Computed values

TiTaGaC (P-6m2) was studied in DFT (r2SCAN), where its states at the Fermi level equals 0.29 per eV per atom.
Within r²SCAN+rVV10, La8Ge3SbTe4 (R-3m) is found to have a plasma frequency of 2.33 eV, a rms Fermi velocity of 5.77 ×10⁵ m/s, a resistivity times mean free path of 52.4 ×10⁻¹⁶ Ω m², a lowest plasma frequency of 2.30 eV, a highest plasma frequency of 2.35 eV and a resistivity times mean free path along best axis of 51.9 ×10⁻¹⁶ Ω m².
P-type conduction in La2AgP2O (C2/m) was studied in HSE06 + spin-orbit coupling, where its Seebeck coefficient at 600 K (doping 1e+18 per cm³) equals 476 μV/K, its Seebeck coefficient at 600 K (doping 1e+19 per cm³) equals 355 μV/K, its Seebeck coefficient at 600 K (doping 1e+20 per cm³) equals 167 μV/K and its Seebeck coefficient at 600 K (doping 1e+21 per cm³) equals 45 μV/K.
Within r²SCAN+rVV10, LiCdSBr (P3m1) is found to have an electron density of states mass of 0.24 m_e, an effective density of conduction states at 300 K of 2.9e+18 per cm³, a distance to the next conduction band of 2.76 eV, a hole mass of 0.90 m_e, a hole density of states mass of 2.4 m_e and an effective density of valence states at 300 K of 9.3e+19 per cm³.
Within DFT (r2SCAN), V3Co (Fm-3m) is found to have a shear modulus of 83 GPa and a Young's modulus of 216 GPa.
Ti3NbZn8 (P3m1) was studied in DFT (r2SCAN), where its shear modulus equals 79.9 GPa, its Young's modulus equals 198 GPa, its Poisson ratio equals 0.24, its density equals 7.12 g/cm³, its hydrostatic bulk modulus equals 127 GPa and its universal anisotropy index equals 0.01.
Within r²SCAN+U, a (010) slab of Y2MgVO6 (P2_1/c) (2 O termination above Y) is found to have a filled surface states above valence top of 0.39 eV and a tensile surface stress averaged over directions of 0.6 N/m.
In2O(PO4) (P-1) was studied in GW (G₀W₀@r²SCAN), where its computed least direct gap equals 4.26 eV, its quasiparticle weight at valence top equals 0.80, its quasiparticle weight at conduction bottom equals 0.82, its computed band gap with spin-orbit coupling equals 4.07 eV and its computed least direct gap with spin-orbit coupling equals 4.27 eV.
ordered Mg0.5Hg0.25Cd0.25S (I-42m) was studied in DFT (r2SCAN) (remark: signs depend on the cell's orientation), where its electrons' part of the Pockels coefficient (r41) equals 1.90 pm/V and its electrons' part of the Pockels coefficient (r63) equals 1.85 pm/V.
W7Ag (Cmmm) was studied in hybrid DFT (HSE06), where its density of states within about 0.2 eV of the Fermi level equals 0.379 states/eV per atom.
Within r²SCAN + spin-orbit coupling, p-type conduction in LiAlP2S6 (C2/c) is found to have a highest power factor over relaxation time (300 K) of 9.9 ×10¹⁰ W/(m K² s), a highest power factor over relaxation time (600 K) of 18 ×10¹⁰ W/(m K² s) and a highest power factor over relaxation time (900 K) of 23 ×10¹⁰ W/(m K² s).
Within HSE06 + spin-orbit coupling, Al2Te5 (C2/m) is found to have a undoped conductivity over relaxation time (900 K) of 0.0018 ×10¹⁸ per Ω m s.
Within DFT (r2SCAN), Nb2FeCo9 (P4/mmm) is found to have a site moments (Nb) of -0.31 μB and a site moments (Fe) of 3.00 μB.
Within DFT (r2SCAN), the (10-10) surface of Y2PdAs2 (P63mc) (7.4 Å film) is found to have a work function of 3.61 eV.
PbFeO(BO3) (Pnma) was studied in BLYP, where its isotropic shear modulus equals 22.9 GPa, its isotropic Young's modulus equals 57.8 GPa, its isotropic Poisson's ratio equals 0.264, its elastic constant C11 equals 30.8 GPa, its elastic constant C12 equals 27.0 GPa and its elastic constant C13 equals 41.8 GPa.
Within hybrid DFT (HSE06), SrBeTh2N4 (Cmcm) is found to have a computed least direct gap of 2.42 eV, a computed band gap with spin-orbit coupling of 1.63 eV and a computed least direct gap with spin-orbit coupling of 2.18 eV.
Sc4P3S (Cmmm) (-1.6% biaxial strain in the (100) plane) was studied in SevenNet-0 (machine-learned potential), where its energy relative to the unstrained cell equals 4.683 meV/atom and its mean in-plane stress, positive in tension equals -2.544 GPa.
ruthenium tetroxide (RuO4) (I-42m) was studied in PET-MAD-S 1.6+D3(BJ) (machine-learned potential) (remark: without LO-TO splitting), where its top optical phonon equals 965 cm-1.
Within hybrid DFT (HSE06), Hf migration by the vacancy mechanism in AlN (wurtzite, on Al's site, paired with a vacancy of Al, charge -2) (remark: this method missed its lab check) is found to have a migration barrier (in all three dimensions) of 2.93 eV.
NiGeO4 (Pnma) was studied in r²SCAN+rVV10, where its density equals 5.89 g/cm³, its energy above competing phases equals 36 meV/atom and its cohesive energy equals 4.78 eV/atom.
Within DFT (r2SCAN), LaCo4 (I4/mmm) is found to have a width of hyperbolic range of 0.00 eV and a mean interband ε2 from 800 to 2500 nm of 53.
LuHgIn (P6_3mc) was studied in DFT (r2SCAN), where its density equals 11.38 g/cm³, its energy above competing phases equals -34 meV/atom and its states at Fermi level equals 0.15 per eV per atom.
TaW2Mo (Pmmm) was studied in DFT (r2SCAN), where its absorption of a small sphere in water (400 to 700 nm) equals 11 μm²/μm³ and its absorption of a small sphere in water (700 to 1350 nm) equals 4.2 μm²/μm³.
An indium-site vacancy (VIn) in ordered In0.5Al0.5P (P-4m2) was studied in r²SCAN with HSE06 band edges, where its transition level above valence band (-2/-3) equals 1.48 eV and its transition level below conduction band (-2/-3) equals 0.79 eV.